crystal, space group, system, functional, result
Sc4Co2Rh, R-3m, -, r2SCAN + SOC, Rh orbital moment for magnetization along the a axis 0.005 Bohr magnetons; mL(Co) with the spin axis along [0.50 1 0.27] 0.037 Bohr magnetons; mL(Rh) with the spin axis along [0.50 1 0.27] 0.005 Bohr magnetons
InTe, R3m, "F-on-Te substitution (F(Te)), site 3a at 0 0 0.49", r2SCAN+rVV10 with HSE06 band edges, PL band width W(300 K) for electron capture by the +1 state 0.28 eV
alpha-KHF2, I4/mcm, "Na-on-K substitution (Na(K)), in the growth that favours it most", r2SCAN with HSE06 band edges, energy of defect formation with the Fermi level at the gap centre 0.23 eV
Ru2Ir2Cu, P-3m1, -, r²SCAN, heat of formation 0.0 eV/atom